We ran r²SCAN on PtAlSn (F-43m, no. 216) and found that its Fermi-level density of states g(E_F) in the presence of SOC is 0.29 per eV per atom.
When YSF(0001) [P6₃/mmc] covered by InGaO₃(10-10) [P6₃/mmc] is calculated with r2SCAN+rVV10, the W_sep is 1.08 J m⁻², the minimum atom–atom distance between film and substrate is 1.84 angstrom and the interface dipole Δ is -1.79 eV.
We ran r²SCAN on B2AsP (P-4m2) (3 + 3 superlattice) and found that its m_h* (harmonic average over directions) is 0.252 m0 and its median energy of optical excitations is 6.217 eV.
We ran r²SCAN on SrPdAgSb₂ (P4/nmm, no. 129) and found that its CIELAB lightness L* is 60, its a* coordinate in CIELAB color space is 10, its CIE b* is -10 and its CIE 1976 a,b chroma is 14.